Computed values

K2P3 in Fddd / DD-RSH-CAM / calculated excess of the smallest direct bandgap over the fundamental bandgap at the DD-RSH-CAM level: 0.00 eV
SnTiBa2O6 in Fm-3m / DD-RSH-CAM with spin-orbit coupling / calculated excess of the smallest direct bandgap over the fundamental bandgap at the DD-RSH-CAM level: 0.06 eV
cadmium silicon phosphide in I-42d / DD-RSH-CAM with spin-orbit coupling / calculated excess of the smallest direct bandgap over the fundamental bandgap at the DD-RSH-CAM level: 0.00 eV
Ag2GeS3 in Cc / DD-RSH-CAM with spin-orbit coupling / calculated excess of the smallest direct bandgap over the fundamental bandgap at the DD-RSH-CAM level: 0.10 eV
bismuth sulfide chloride in R-3m / DD-RSH-CAM with spin-orbit coupling / calculated excess of the smallest direct bandgap over the fundamental bandgap at the DD-RSH-CAM level: 0.41 eV
RbGeI3 in R3c / DD-RSH-CAM with spin-orbit coupling / calculated excess of the smallest direct bandgap over the fundamental bandgap at the DD-RSH-CAM level: 0.02 eV
ScHBrCl in P6_3mc / DD-RSH-CAM with spin-orbit coupling / calculated excess of the smallest direct bandgap over the fundamental bandgap at the DD-RSH-CAM level: 0.13 eV
ZnCuPS4 in I-4 / DD-RSH-CAM with spin-orbit coupling / calculated excess of the smallest direct bandgap over the fundamental bandgap at the DD-RSH-CAM level: 0.19 eV
NaBaAs in P4/nmm / DD-RSH-CAM with spin-orbit coupling / calculated excess of the smallest direct bandgap over the fundamental bandgap at the DD-RSH-CAM level: 0.11 eV
Y2SrSe4 in C2/m / DD-RSH-CAM with spin-orbit coupling / calculated excess of the smallest direct bandgap over the fundamental bandgap at the DD-RSH-CAM level: 0.21 eV